r2SCAN+rVV10 gives a Na2Te (111)/CaMg2N2 (0001) stack an ideal work of separation (W_sep) of 0.35 J m-2, a shortest interatomic distance across the interface of 2.74 angstrom and an interfacial dipole of -0.49 eV.
r2SCAN+rVV10 gives monoclinic La6CAs2 in P2_1/c a cohesive energy per atom of 5.22 eV per atom and a crystal density of 6.37 g/cm3.
r2SCAN+rVV10 and r2SCAN gives cubic TaAg3Te4 in P-43m a valence-band Fröhlich constant of 0.242, a h⁺ polaron binding energy of 3.3 meV, a polaron-renormalized hole effective mass of 0.60 m_e and an effective LO phonon energy ħω_LO of 14 meV.
r2SCAN gives Nb2FeB2 in Immm a plasma energy ħω_p of 4.17 eV, an rms electron group velocity at EF of 4.77 ×10⁵ m/s, a product of resistivity and mean free path of 14.1 ×10⁻¹⁶ Ω m², an ωp,min of 4.01 eV, a highest plasma frequency ωp in any direction of 4.42 eV and a ρ0λ along the best axis of 12.6 ×10⁻¹⁶ Ω m².
MACE-MPA-0 (machine-learned potential) predicts that cubic K2RbP in Fm-3m has a bulk modulus B0 of 25 GPa.
r2SCAN gives tetragonal dimanganese boride (Mn2B) in I4/mcm a unit-cell parameter a of 5.022 angstrom, a c-axis lattice parameter of 4.071 angstrom, a crystal density of 7.808 g/cm3, an average nearest-neighbour interatomic distance of 2.110 angstrom, a shortest Mn nearest-neighbour distance of 2.147 angstrom and a distance from manganese to the furthest atom in its first coordination sphere of 2.674 angstrom. Measurements on it find a = 5.15, c = 4.21 Å (CuAl2 type (C16)) and a density of 7.2 g/cm³ (tetragonal, 298 K).
r2SCAN+rVV10 predicts that a LaPt2 (110)/P (010) stack (remark: this method failed a lab check: work of separation) has an ideal work of separation (W_sep) of 1.97 J m-2.
r2SCAN gives monoclinic neodymium oxytungstate (Nd2WO6) in C2/c an electron DOS effective mass of 5.0 m_e, a Nc at room temperature of 2.8e+20 per cm³, an energy offset of the second conduction band from the first of 0.00 eV, an effective mass of holes of 2.7 m_e, a mh* (DOS) of 5.5 m_e and an effective density of states in the valence band at room temperature of 3.3e+20 per cm³.
HSE06 with spin–orbit coupling gives electrons in the conduction band of tetragonal Bi2Pt4Hf3Sb2 in I-42m a Seebeck coefficient (1e+18 cm⁻³ doping, 300 K) of -352 μV K⁻¹, a Seebeck coefficient (1e+19 cm⁻³ doping, 300 K) of -167 μV K⁻¹ and a Seebeck coefficient (1e+20 cm⁻³ doping, 300 K) of -47 μV K⁻¹.
r2SCAN gives Ti3Ta3Pt2 in Pmm2 a stiffness matrix element C11 of 386 GPa, a stiffness matrix element C12 of 109 GPa, a stiffness matrix element C13 of 106 GPa, a stiffness matrix element C22 of 422 GPa, a stiffness matrix element C23 of 113 GPa and a stiffness matrix element C33 of 403 GPa.
r2SCAN gives trigonal Sn2In6Ca in P-3m1 an ε2^inter(0.5 eV) of 190, an ε2^inter(0.75 eV) of 117, an ε2^inter(1 eV) of 77, an ε2^inter(1.25 eV) of 66, an ε2^inter(1.5 eV) of 47 and an ε2^inter(2 eV) of 22.
r2SCAN gives CsCl-type CuGd a small-sphere absorption in water over the 400–700 nm range of 24 μm²/μm³ and a small-sphere absorption in water over the 700–1350 nm range of 6.3 μm²/μm³.
r2SCAN predicts that CuGaTeS in Cc has an average phonon frequency of the Cu atoms of 120 cm⁻¹, an average phonon frequency of the Ga atoms of 168 cm⁻¹, an average phonon frequency of the Te atoms of 123 cm⁻¹ and an average phonon frequency of the S atoms of 267 cm⁻¹.
PBEsol gives trigonal In2CaGe2 in P-3m1 a lowest optical phonon frequency at Γ (imaginary shown as negative) of 57.90 cm⁻¹, a phonon-limited basal-plane resistivity at room temperature of 32.64 μΩ·cm, a c-axis ρe-ph at room temperature of 71.94 μΩ·cm, a λe-ph of 0.231 and a 300 K electron mean free path of 14.44 nm.
r2SCAN+U and HSE06 predicts that rhombohedral Ba7MnB6O18 in R-3 has an optical permittivity ε_opt of 3.31, a lattice contribution to the static dielectric constant of 8.84, a refractive index of 1.82, a refractive index anisotropy (Δn) of 0.032, a sub-bandgap reflectance of 0.085 and an electronic polarizability αe of 48.4 Å³ per formula unit.
r2SCAN gives triclinic RbH3As4O12 in P1 a Bader partial charge averaged over Rb sites of 0.92 e, a Bader partial charge averaged over H sites of 0.65 e, a Bader partial charge averaged over As sites of 2.87 e and a Bader partial charge averaged over O sites of -1.20 e.